Task: estimate the r2SCAN+rVV10 result for LaY2ScAs4 [P2/m].
Answer: imaginary part of the interband dielectric function at 3 eV 10 and imaginary part of the interband dielectric function at 5 eV 9.4